Simulation summary

rhombohedral LiY3MgAs4 [#160] / r2SCAN+rVV10 / bulk modulus: 73 GPa
monoclinic SrZnSb [#12] / PBEsol / bulk modulus: 42 GPa
tetragonal Mn2Co4Ga2C [#139] / r2SCAN / bulk modulus: 200 GPa
hexagonal LaYPd4Ge2 [#187] / r2SCAN / bulk modulus: 104 GPa
monoclinic Th4OsSe3 [#13] / r2SCAN+rVV10 / bulk modulus: 82 GPa
hexagonal BaAu2 [#191] / r2SCAN / bulk modulus: 51 GPa
rhombohedral Mn3PdO8 [#166] / r2SCAN+U+rVV10 / bulk modulus: 80 GPa
Li2PtH2 [Immm] / r2SCAN / bulk modulus: 50 GPa
IrSbTe [Pmn21], on the lattice of IrAsTe / PBEsol / bulk modulus: 223 GPa
tetragonal CaNiPtSi2 [#119] / r2SCAN / bulk modulus: 122 GPa
trigonal SnGe4Si7 [#156] / PBEsol / bulk modulus: 78 GPa
monoclinic Nb4CS5 [#12] / r2SCAN / bulk modulus: 90 GPa
InSn2GeTe4 [P2/m] / r2SCAN+rVV10 / bulk modulus: 49 GPa
orthorhombic cadmium antimonide [#61] / optB88-vdW / bulk modulus: 41 GPa
Tl2CuAsO4 [P21] / r2SCAN / bulk modulus: 21 GPa
Au3Zn (R2) / r2SCAN / bulk modulus: 145 GPa
monoclinic IrSiSe [#14] / r2SCAN / bulk modulus: 157 GPa
orthorhombic Sr2Th4H13 [#47] / r2SCAN / bulk modulus: 77 GPa
cubic Ag3NbTe4 [#215] / r2SCAN+rVV10 / bulk modulus: 23 GPa
orthorhombic TiNiSi / r2SCAN / bulk modulus: 187 GPa
rhombohedral Y4Rh2Pt [#166] / r2SCAN / bulk modulus: 93 GPa
orthorhombic ZrCoGa2Al3 [#65] / r2SCAN / bulk modulus: 121 GPa
tetragonal Y2ScAg3 [#123] / r2SCAN / bulk modulus: 77 GPa
BaZrF6 [P21/c] / r2SCAN / bulk modulus: 53 GPa